First-principles data

We ran DFT (r2SCAN) on hexagonal CuGe (space group P6₃/mmc, No. 194) and found that its reflectivity at 450 nm is 82 %, its reflectivity at 550 nm is 82 %, its reflectivity at 633 nm is 82 % and its reflectivity at 650 nm is 82 %.

When orthorhombic MgGa₄ (space group Imma, No. 74) is calculated with DFT (r2SCAN), the reflectivity at 450 nm is 88 %, the reflectivity at 550 nm is 87 %, the reflectivity at 633 nm is 86 % and the reflectivity at 650 nm is 87 %.

We ran DFT (r2SCAN) on tetragonal Zr₂TiZnN (space group P4/mmm, No. 123) and found that its reflectivity at 450 nm is 54 %, its reflectivity at 550 nm is 49 %, its reflectivity at 633 nm is 52 % and its reflectivity at 650 nm is 52 %.

When tetragonal Ta₂Ga (space group I4/mcm, No. 140) is calculated with DFT (r2SCAN), the reflectivity at 450 nm is 51 %, the reflectivity at 550 nm is 52 %, the reflectivity at 633 nm is 53 % and the reflectivity at 650 nm is 52 %.

When NbVW6 (space group Cmmm) is calculated with DFT (r2SCAN), the reflectivity at 450 nm is 53 %, the reflectivity at 550 nm is 55 %, the reflectivity at 633 nm is 59 % and the reflectivity at 650 nm is 60 %.

When ZrAl3-type Pd₃Tl is calculated with DFT (r2SCAN), the reflectivity at 450 nm is 56 %, the reflectivity at 550 nm is 63 %, the reflectivity at 633 nm is 67 % and the reflectivity at 650 nm is 68 %.

We ran DFT (r2SCAN) on rhombohedral ordered CuTe₀.₅Se₀.₅ (space group R3m, No. 160) and found that its reflectivity at 450 nm is 17 %, its reflectivity at 550 nm is 72 %, its reflectivity at 633 nm is 81 % and its reflectivity at 650 nm is 83 %.

We ran DFT (r2SCAN) on cubic Zr₆Ni₁₆Al₇ (space group Fm3̄m, No. 225) and found that its reflectivity at 450 nm is 55 %, its reflectivity at 550 nm is 56 %, its reflectivity at 633 nm is 62 % and its reflectivity at 650 nm is 61 %.

We ran r²SCAN+rVV10 on orthorhombic Y₅Ru₂Te₂ (space group Cmce, No. 64) and found that its reflectivity at 450 nm is 44 %, its reflectivity at 550 nm is 46 %, its reflectivity at 633 nm is 44 % and its reflectivity at 650 nm is 43 %.

We ran DFT (r2SCAN) on tetragonal TaNi₉Ge₂ (space group P4/mmm, No. 123) and found that its reflectivity at 450 nm is 53 %, its reflectivity at 550 nm is 59 %, its reflectivity at 633 nm is 63 % and its reflectivity at 650 nm is 65 %.

When tetragonal Ti₂Pd₂Zn (space group P4/mbm, No. 127) is calculated with DFT (r2SCAN), the reflectivity at 450 nm is 55 %, the reflectivity at 550 nm is 62 %, the reflectivity at 633 nm is 61 % and the reflectivity at 650 nm is 61 %.

When tetragonal Ti₈Nb (space group I4/mmm, No. 139) is calculated with DFT (r2SCAN), the reflectivity at 450 nm is 51 %, the reflectivity at 550 nm is 51 %, the reflectivity at 633 nm is 55 % and the reflectivity at 650 nm is 56 %.

When tetragonal PdCuSn₄ (space group I4/mcm, No. 140) is calculated with DFT (r2SCAN), the reflectivity at 450 nm is 72 %, the reflectivity at 550 nm is 72 %, the reflectivity at 633 nm is 73 % and the reflectivity at 650 nm is 73 %.

When rhombohedral Mg₂ZrZn₉ (space group R3̄m, No. 166) is calculated with DFT (r2SCAN), the reflectivity at 450 nm is 62 %, the reflectivity at 550 nm is 61 %, the reflectivity at 633 nm is 57 % and the reflectivity at 650 nm is 58 %.

When cubic TiCoNiSn (space group F4̄3m, No. 216) is calculated with DFT (r2SCAN), the reflectivity at 450 nm is 47 %, the reflectivity at 550 nm is 45 %, the reflectivity at 633 nm is 40 % and the reflectivity at 650 nm is 40 %.

We ran r²SCAN+rVV10 on monoclinic Ge₅Te₆ (space group C2/m, No. 12) and found that its reflectivity at 450 nm is 67 %, its reflectivity at 550 nm is 66 %, its reflectivity at 633 nm is 66 % and its reflectivity at 650 nm is 66 %.

We ran DFT (r2SCAN) on rhombohedral PtB (space group R3̄m, No. 166) and found that its reflectivity at 450 nm is 42 %, its reflectivity at 550 nm is 45 %, its reflectivity at 633 nm is 48 % and its reflectivity at 650 nm is 48 %.

We ran DFT (r2SCAN) on HfRhZn11 (space group C2/m) and found that its reflectivity at 450 nm is 52 %, its reflectivity at 550 nm is 54 %, its reflectivity at 633 nm is 56 % and its reflectivity at 650 nm is 58 %.

We ran r²SCAN+rVV10 on orthorhombic TaNi₂Te₂ (space group Pnma, No. 62) and found that its reflectivity at 450 nm is 44 %, its reflectivity at 550 nm is 46 %, its reflectivity at 633 nm is 49 % and its reflectivity at 650 nm is 49 %.

When La4ZnGeO (space group Cmcm) is calculated with DFT (r2SCAN), the reflectivity at 450 nm is 45 %, the reflectivity at 550 nm is 48 %, the reflectivity at 633 nm is 54 % and the reflectivity at 650 nm is 54 %.

We ran DFT (r2SCAN) on hexagonal ZnSc₄N₂S (space group P6̄m2, No. 187) and found that its reflectivity at 450 nm is 30 %, its reflectivity at 550 nm is 29 %, its reflectivity at 633 nm is 33 % and its reflectivity at 650 nm is 34 %.

When monoclinic Ca₈NiAu₂ (space group C2/m, No. 12) is calculated with DFT (r2SCAN), the reflectivity at 450 nm is 63 %, the reflectivity at 550 nm is 67 %, the reflectivity at 633 nm is 69 % and the reflectivity at 650 nm is 69 %.

We ran DFT (r2SCAN) on hexagonal NaLaGa₄ (space group P6̄m2, No. 187) and found that its reflectivity at 450 nm is 62 %, its reflectivity at 550 nm is 62 %, its reflectivity at 633 nm is 64 % and its reflectivity at 650 nm is 63 %.

We ran DFT (r2SCAN) on tetragonal MgCo₂Al (space group P4/mmm, No. 123) and found that its reflectivity at 450 nm is 55 %, its reflectivity at 550 nm is 55 %, its reflectivity at 633 nm is 59 % and its reflectivity at 650 nm is 58 %.